{"formula": "MgIr2Ga2", "sg": "P4/mbm", "xc": "r2SCAN", "stiffness coefficient c11 [GPa]": 252, "stiffness coefficient c12 [GPa]": 172, "stiffness coefficient c13 [GPa]": 112, "stiffness coefficient c33 [GPa]": 324, "stiffness coefficient c44 [GPa]": 68.3, "stiffness coefficient c66 [GPa]": 47.3}
{"formula": "Mg14CoGa", "sg": "Amm2", "xc": "r2SCAN", "calculated energy band gap [eV]": 0.0}
{"formula": "K2SrCr2O8", "sg": "R-3m", "xc": "r2SCAN", "remark": "has imaginary modes; without LO-TO splitting", "top zone-centre optical mode [cm-1]": 965}
{"formula": "(01-12) rhombohedral Bi3Mn2Sb3O14 surface", "sg": "R-3m", "case": "terminated by a half-occupied layer of Bi2Sb2 over O", "xc": "r2SCAN+U", "displacement of surface bismuth atoms away from the middle of the slab [angstrom]": -0.43, "displacement of surface antimony atoms away from the middle of the slab [angstrom]": -0.24}
{"formula": "melt-quenched amorphous Hf33.33O66.67", "case": "C_i, mean of the individual site values", "xc": "HSE06", "remark": "this method failed its lab check; a learned potential made the glass", "(1-/2-) double acceptor level above the valence band [eV]": 3.47, "(1-/2-) double acceptor level below the conduction band [eV]": 2.14, "(2-/3-) triple acceptor level above the valence band [eV]": 4.54, "(2-/3-) triple acceptor level below the conduction band [eV]": 1.08, "(3-/4-) transition level above the valence band [eV]": 3.61, "(3-/4-) transition level below the conduction band [eV]": 2.00}
{"formula": "Zr2MoAu", "sg": "P4/mmm", "xc": "vdW-DF3-opt2", "volume [Å³ per atom]": 19}
{"formula": "tetragonal Sr2LaY", "sg": "P4mm", "xc": "r2SCAN", "La magnetic moment [μ_B]": 0.06, "Y magnetic moment [μ_B]": 0.43}
{"formula": "orthorhombic Ni5AlP2", "sg": "Immm", "xc": "r2SCAN", "remark": "metallic, and in good metals electrons carry most of the heat", "ratio of bulk to shear moduli (K/G)": 2.88, "longitudinal sound velocity [km s⁻¹]": 6.26, "shear wave velocity [km s⁻¹]": 3.05, "mean sound speed [km s⁻¹]": 3.43, "T_Debye [K]": 449, "minimum lattice thermal conductivity κ_min [W m-1 K-1]": 1.3}